Q: What does r2SCAN+rVV10 give for Cu3Ge2Sb5 (space group P3)?
A: The unit cell volume (Z = 8) is 1887 Å³ and the volume per atom is 23.59 Å³.

Q: What does PET-MAD-S 1.6 (machine-learned potential) give for HfTa3Si2Ge2 (space group Pm)?
A: The unit cell volume (Z = 1) is 128.0 Å³ and the volume per atom is 16.00 Å³.

Q: What does DFT-r2SCAN give for La2CeO5 (space group P21/m)?
A: The unit cell volume (16 atoms) is 254.2 Å³.

Task: estimate the DFT-r2SCAN result for WRu3 (space group P-6m2).
Answer: unit cell volume (4 atoms) 56.48 Å³

Task: estimate the MS2 result for Nb2Mo5 (space group R-3m).
Answer: conventional cell volume (hexagonal axes, Z = 3) 338.8 Å³

Task: estimate the DFT-PBEsol result for TaPd6In (space group P4/mmm).
Answer: cell volume 122.1 Å³, number of atoms in the cell 8 and volume per atom 15.27 Å³

Q: What does DFT-PBEsol give for Cr4Mg2CAs (space group P-3m1)?
A: The unit cell volume (8 atoms) is 104.6 Å³.

Task: estimate the PET-OMat-S (machine-learned potential) result for Nb3MoCo4Si4 (space group Pm).
Answer: cell volume V 159.2 Å³ and number of formula units Z 1